Simulation summary

Ag₂GeTeS₂ in Imm2, #44 by HSE06 + SOC => undoped conductivity over relaxation time (a, 600 K) 0.00061 ×10¹⁸ per Ω m s, undoped conductivity over relaxation time (a, 900 K) 0.032 ×10¹⁸ per Ω m s, undoped conductivity over relaxation time (b, 600 K) 9.3e-05 ×10¹⁸ per Ω m s, undoped conductivity over relaxation time (b, 900 K) 0.0035 ×10¹⁸ per Ω m s, undoped conductivity over relaxation time (c, 600 K) 0.00023 ×10¹⁸ per Ω m s, undoped conductivity over relaxation time (c, 900 K) 0.0095 ×10¹⁸ per Ω m s
CaBi₂O₄ in Imma, #74 by r²SCAN + SOC => undoped conductivity over relaxation time (a, 900 K) 0.0011 ×10¹⁸ per Ω m s, undoped conductivity over relaxation time (b, 900 K) 0.0012 ×10¹⁸ per Ω m s, undoped conductivity over relaxation time (c, 900 K) 0.00067 ×10¹⁸ per Ω m s
dibismuth tritelluride in R3m, #160 by r²SCAN + SOC (remark: The undoped crystal's own electrons and holes change the coefficient by 10 μV/K or more up to 10¹⁸ per cm³ at 300 K, up to 10²⁰ at 600 K and up to 10²⁰ at 900 K, and the second set's often at heavier doping and lower temperature too. Those values, of which some even have their sign reversed, hang on the gap, and on giving electrons and holes the same relaxation time. r2SCAN usually makes a gap too narrow. HSE06 gives these bands a gap of 0.25 eV) => undoped conductivity over relaxation time (300 K) 0.053 ×10¹⁸ per Ω m s, undoped conductivity over relaxation time (600 K) 1.1 ×10¹⁸ per Ω m s, undoped conductivity over relaxation time (900 K) 3.6 ×10¹⁸ per Ω m s
TlAgS in Pnma, #62 by HSE06 + SOC => undoped conductivity over relaxation time (600 K) 0.00040 ×10¹⁸ per Ω m s, undoped conductivity over relaxation time (900 K) 0.017 ×10¹⁸ per Ω m s
BaSrTe₄ in P4/nbm, #125 by HSE06 + SOC => undoped conductivity over relaxation time (a, 600 K) 0.0014 ×10¹⁸ per Ω m s, undoped conductivity over relaxation time (a, 900 K) 0.056 ×10¹⁸ per Ω m s, undoped conductivity over relaxation time (c, 600 K) 0.00020 ×10¹⁸ per Ω m s, undoped conductivity over relaxation time (c, 900 K) 0.0068 ×10¹⁸ per Ω m s
Rb3Au7 in Cmmm by r²SCAN + SOC (remark: The undoped crystal's own electrons and holes change the coefficient by 10 μV/K or more up to 10²¹ per cm³ at 300 K, up to 10²¹ at 600 K and up to 10²¹ at 900 K, and the second set's often at heavier doping and lower temperature too. Those values, of which some even have their sign reversed, hang on the overlap, and on giving electrons and holes the same relaxation time. r2SCAN can close a real gap. HSE06 gives these bands no gap) => undoped conductivity over relaxation time (a, 300 K) 98 ×10¹⁸ per Ω m s, undoped conductivity over relaxation time (a, 600 K) 99 ×10¹⁸ per Ω m s, undoped conductivity over relaxation time (a, 900 K) 100 ×10¹⁸ per Ω m s, undoped conductivity over relaxation time (b, 300 K) 130 ×10¹⁸ per Ω m s, undoped conductivity over relaxation time (b, 600 K) 130 ×10¹⁸ per Ω m s, undoped conductivity over relaxation time (b, 900 K) 140 ×10¹⁸ per Ω m s
Ru₂As₃P in Pm, #6 by r²SCAN + SOC (remark: The undoped crystal's own electrons and holes change the coefficient by 10 μV/K or more up to 10¹⁸ per cm³ at 600 K and up to 10²⁰ at 900 K, and the second set's often at heavier doping and lower temperature too. Those values hang on the gap, and on giving electrons and holes the same relaxation time. r2SCAN usually makes a gap too narrow. HSE06 gives these bands a gap of 0.84 eV) => undoped conductivity over relaxation time (300 K) 0.00025 ×10¹⁸ per Ω m s, undoped conductivity over relaxation time (600 K) 0.075 ×10¹⁸ per Ω m s, undoped conductivity over relaxation time (900 K) 0.71 ×10¹⁸ per Ω m s
stannite Ag₂CdSnS₄ by HSE06 + SOC => undoped conductivity over relaxation time (a, 900 K) 0.0019 ×10¹⁸ per Ω m s, undoped conductivity over relaxation time (c, 900 K) 0.0018 ×10¹⁸ per Ω m s
ScIrSi in Pnma, #62 by HSE06 + SOC => undoped conductivity over relaxation time (a, 300 K) 12 ×10¹⁸ per Ω m s, undoped conductivity over relaxation time (a, 600 K) 14 ×10¹⁸ per Ω m s, undoped conductivity over relaxation time (a, 900 K) 18 ×10¹⁸ per Ω m s, undoped conductivity over relaxation time (b, 300 K) 21 ×10¹⁸ per Ω m s, undoped conductivity over relaxation time (b, 600 K) 27 ×10¹⁸ per Ω m s, undoped conductivity over relaxation time (b, 900 K) 34 ×10¹⁸ per Ω m s
Ba2Cu2S3 in C2/m by r²SCAN + SOC (remark: The undoped crystal's own electrons and holes change the coefficient by 10 μV/K or more up to 10¹⁸ per cm³ at 600 K and up to 10¹⁹ at 900 K, and the second set's often at heavier doping and lower temperature too. Those values, of which some even have their sign reversed, hang on the gap, and on giving electrons and holes the same relaxation time. r2SCAN usually makes a gap too narrow. HSE06 gives these bands a gap of 1.49 eV) => undoped conductivity over relaxation time (600 K) 0.010 ×10¹⁸ per Ω m s, undoped conductivity over relaxation time (900 K) 0.17 ×10¹⁸ per Ω m s
Li₂PtH₂ in Immm, #71 by r²SCAN + SOC (remark: The undoped crystal's own electrons and holes change the coefficient by 10 μV/K or more up to 10²¹ per cm³ at 300 K, up to 10²¹ at 600 K and up to 10²¹ at 900 K, and the second set's often at heavier doping and lower temperature too. Those values hang on the overlap, and on giving electrons and holes the same relaxation time. r2SCAN can close a real gap. HSE06 gives these bands no gap) => undoped conductivity over relaxation time (c, 300 K) 21 ×10¹⁸ per Ω m s, undoped conductivity over relaxation time (c, 600 K) 20 ×10¹⁸ per Ω m s, undoped conductivity over relaxation time (c, 900 K) 20 ×10¹⁸ per Ω m s
Ba₂SnSbAs in P2₁/m, #11 by r²SCAN + SOC (remark: The undoped crystal's own electrons and holes change the coefficient by 10 μV/K or more up to 10¹⁹ per cm³ at 300 K, up to 10²⁰ at 600 K and up to 10²⁰ at 900 K, and the second set's often at heavier doping and lower temperature too. Those values, of which some even have their sign reversed, hang on the gap, and on giving electrons and holes the same relaxation time. r2SCAN usually makes a gap too narrow. HSE06 gives these bands a gap of 0.28 eV) => undoped conductivity over relaxation time (third, 300 K) 0.090 ×10¹⁸ per Ω m s, undoped conductivity over relaxation time (third, 600 K) 0.51 ×10¹⁸ per Ω m s, undoped conductivity over relaxation time (third, 900 K) 1.0 ×10¹⁸ per Ω m s